At the r²SCAN+rVV10 level, gamma-PdCl2 (space group P21/c) shows a cell volume of 130.0 Å³ and a number of formula units Z of 2.
According to SOGGA11, Y2TaNbO8 (space group P2, monoclinic) (remark: doubtful: this method may have relaxed the cell to another structure than the given one) has a volume of the conventional unit cell (12 atoms) of 158.1 Å³.
According to HSE06 hybrid DFT, Ba3CaS4 (space group Pm-3m, cubic) has a unit cell volume of 246.5 Å³ and a number of formula units Z of 1.
According to r2SCAN meta-GGA, MnAu6Zn (space group Pcca, orthorhombic) has a conventional cell volume (64 atoms) of 1075 Å³.
According to r2SCAN meta-GGA, SmS2 (samarium disulfide) (space group Immm, orthorhombic) has a unit-cell volume of 289.7 Å³, a number of formula units Z of 4 and a volume per atom of 24.14 Å³.
At the r2SCAN meta-GGA level, Sr2Pd (space group R-3m, rhombohedral) shows a unit cell volume (hexagonal axes) of 353.6 Å³, a number of atoms in the cell of 9 and a volume per atom of 39.29 Å³.
According to DFT (PBE), tetragonal strontium zirconate has a unit cell volume of 284.1 Å³ and a number of atoms in the cell of 20.
According to TM, Zn3CoN (space group P4/mmm, tetragonal) has a volume of the conventional unit cell of 61.66 Å³, a number of atoms in the cell of 5 and a volume per atom of 12.33 Å³.
According to MACE-MPA-0 (machine-learned potential), TiTaO4 (space group Cmmm) has a conventional cell volume (Z = 2) of 137.1 Å³.
At the r²SCAN+rVV10 level, CdSnSiSe4 (space group I-4, tetragonal) shows a cell volume (14 atoms) of 358.4 Å³.
At the PET-OMAD-S (machine-learned potential) level, Ga2Al2P3Sb (space group P3m1, trigonal) shows a conventional cell volume (8 atoms) of 177.0 Å³ and a volume per atom of 22.13 Å³.
At the r2SCAN meta-GGA level, CaIn6Sn (space group Fm-3m) shows a unit cell volume of 844.8 Å³ and a number of atoms in the cell of 32.
According to DFT (PBE), LaNiCu12 (space group Fm-3c, cubic) has a cell volume (Z = 8) of 1558 Å³.
According to r2SCAN meta-GGA, Ba3SrTa4Ir4 (space group I4mm, tetragonal) has a volume of the unit cell of 657.1 Å³ and a number of formula units Z of 2.
According to r2SCAN meta-GGA, LaCu3O6 (space group P42/nmc, tetragonal) has a unit cell volume of 424.8 Å³ and a number of formula units Z of 4.
At the SevenNet-0+D3(BJ) (machine-learned potential) level, CdCl2-type CdBr2 (space group R-3m) shows a volume of the conventional unit cell (hexagonal axes) of 263.1 Å³ and a number of formula units Z of 3.
At the r²SCAN+rVV10 level, Mn5AgAs2 (space group P4/nmm, tetragonal) shows a conventional cell volume (Z = 2) of 250.4 Å³ and a volume per atom of 15.65 Å³.
At the r2SCAN meta-GGA level, cubic perovskite SrTaO3 shows a unit cell volume (5 atoms) of 65.55 Å³.
At the r²SCAN+rVV10 level, YGaS3 (space group Ama2, orthorhombic) shows a cell volume (20 atoms) of 506.2 Å³.
According to r2SCAN meta-GGA, Ba3Sc2P4 (space group Pnna, orthorhombic) has a unit cell volume (36 atoms) of 1146 Å³.
According to r²SCAN+rVV10, Rb2Nb34Sb9Te4I2 (space group Imm2) has a cell volume V of 2246 Å³ and a number of atoms in the cell of 102.
At the DFT (PBEsol) level, Mn3Sn (space group Fm-3m, cubic) (remark: not the ground state) shows a conventional cell volume of 218.6 Å³, a number of formula units Z of 4 and a volume per atom of 13.66 Å³.
At the r²SCAN+rVV10 level, Cu2CdI4 (space group I-42m, tetragonal) shows a conventional cell volume of 448.4 Å³, a number of formula units Z of 2 and a volume per atom of 32.03 Å³.
According to r2SCAN meta-GGA, Sc12Co7B16 (space group P6/mmm, hexagonal) has a cell volume of 406.0 Å³ and a number of atoms in the cell of 35.